Calculated properties

## CrPSe$_{3}$ (P2$_{1}$/m, No. 11)
r2SCAN+rVV10 results
calculated E$_{g}$^dir: 0.59 eV

## Br$_{5}$LaTl$_{2}$ (Pnma, No. 62)
r2SCAN+rVV10 results
calculated E$_{g}$^dir: 3.25 eV

## BaCs$_{2}$O$_{2}$ (Pbcn, No. 60)
HSE results
calculated E$_{g}$^dir: 2.83 eV

## F$_{12}$Hg$_{3}$K$_{2}$Sn$_{2}$ (C2/m, No. 12)
HSE results
calculated E$_{g}$^dir: 3.39 eV

## Co$_{2}$O$_{4}$V (I4$_{1}$/amd, No. 141)
r2SCAN+U results
calculated E$_{g}$^dir: 0.87 eV

## Ba$_{3}$GeMgN$_{4}$ (Pnna, No. 52)
HSE results
calculated E$_{g}$^dir: 2.59 eV

## MgCdSiS4 (I-4)
HSEsol results
calculated E$_{g}$^dir: 4.26 eV
density: 2.95 g cm⁻³
decomposition energy (negative if stable): 35 meV/atom

## CsKSe (P4/nmm, No. 129)
HSE results
calculated E$_{g}$^dir: 2.84 eV
density: 3.17 g cm⁻³
decomposition energy (negative if stable): 21 meV/atom